{"compound": "trigonal TaNbC", "space_group": "P3m1", "method": "GGA-PBEsol", "cell volume V [Å³]": 41.15, "number of formula units Z": 1}
{"compound": "rhombohedral LiIrSn2O6", "space_group": "R3", "method": "GGA-PBEsol", "cell volume V (hexagonal axes, Z = 3) [Å³]": 340.0}
{"compound": "orthorhombic Sr3Ag3Zn8", "space_group": "Immm", "method": "r²SCAN", "volume of the unit cell [Å³]": 573.4, "number of formula units Z": 2}
{"compound": "orthorhombic Mg3Mo2WRh6", "space_group": "Cmmm", "method": "SevenNet-l3i5 (machine-learned potential)", "cell volume V (Z = 2) [Å³]": 368.2}
{"compound": "Mn3HgS3Se", "space_group": "Pm", "method": "GGA-PBE", "unit cell volume [Å³]": 190.8, "number of atoms in the cell": 8}
{"compound": "orthorhombic InSb", "space_group": "Immm", "method": "PET-OMat-S (machine-learned potential)", "conventional cell volume (Z = 2) [Å³]": 112.8}
{"compound": "LaCu2BiO2Se2", "space_group": "P4mm", "method": "LDA", "unit cell volume [Å³]": 133.9, "number of formula units Z": 1}
{"compound": "tetragonal Ba3Nb4O13", "space_group": "P4/mmm", "method": "r²SCAN", "unit cell volume (20 atoms) [Å³]": 334.4}
{"compound": "tetragonal Pt4In3Ge", "space_group": "I4/mmm", "method": "PET-OMAD-S (machine-learned potential)", "remark": "doubtful: it relaxed to a cell whose proportions differ from the given one's by over 8%", "volume of the conventional unit cell [Å³]": 273.5, "number of atoms in the cell": 16}
{"compound": "HgHfPd", "space_group": "P4/nmm", "method": "r²SCAN", "volume of the unit cell (6 atoms) [Å³]": 116.2, "volume per atom [Å³]": 19.37}
{"compound": "orthorhombic ordered Rb0.5K0.5AlF4", "space_group": "Cmmm", "method": "LDA", "volume of the unit cell [Å³]": 303.1, "number of atoms in the cell": 24, "volume per atom [Å³]": 12.63}
{"compound": "orthorhombic VTaO4", "space_group": "Cmc21", "method": "PET-OMat-S (machine-learned potential)", "volume of the unit cell (Z = 4) [Å³]": 300.3}
{"compound": "PbCu2SiSe2Te2", "space_group": "C2", "method": "vdW-DF3-opt2", "unit-cell volume (Z = 2) [Å³]": 398.6}
{"compound": "monoclinic RuNiGeSi", "space_group": "Pm", "method": "GGA-PBE", "cell volume (Z = 2) [Å³]": 110.5}
{"compound": "tetragonal Zn4PS2Br", "space_group": "I-42m", "method": "r²SCAN", "cell volume [Å³]": 339.8, "number of formula units Z": 2, "volume per atom [Å³]": 21.24}
{"compound": "rhombohedral MgCdSSe", "space_group": "R3m", "method": "GGA-PBEsol", "cell volume (hexagonal axes) [Å³]": 304.4, "number of formula units Z": 3}
{"compound": "tetragonal CaGdAlO4", "space_group": "I4mm", "method": "GGA-PBE", "unit cell volume (14 atoms) [Å³]": 163.1, "volume per atom [Å³]": 11.65}
{"compound": "monoclinic PtSBr", "space_group": "C2/m", "method": "r2SCAN+rVV10", "conventional cell volume (12 atoms) [Å³]": 278.9, "volume per atom [Å³]": 23.24}
{"compound": "Li2BeBr4", "space_group": "I-42m", "method": "r2SCAN+rVV10", "conventional cell volume (Z = 2) [Å³]": 354.8}
{"compound": "monoclinic CaCdB8O14", "space_group": "Pm", "method": "r²SCAN", "cell volume V (24 atoms) [Å³]": 193.9}
{"compound": "Pb2SnSSe2", "space_group": "P-3m1", "method": "BEEF-vdW", "unit-cell volume [Å³]": 175.0, "number of atoms in the cell": 6}
{"compound": "tetragonal Rb2UO4", "space_group": "I4/mmm", "method": "r2SCAN+U", "unit-cell volume (14 atoms) [Å³]": 265.7}
{"compound": "cubic MgNi4Zn", "space_group": "F-43m", "method": "r²SCAN", "conventional cell volume [Å³]": 293.3, "number of formula units Z": 4}
{"compound": "monoclinic Ca2HfTeO6", "space_group": "C2/m", "method": "SevenNet-l3i5 (machine-learned potential)", "cell volume [Å³]": 273.2, "number of formula units Z": 2, "volume per atom [Å³]": 13.66}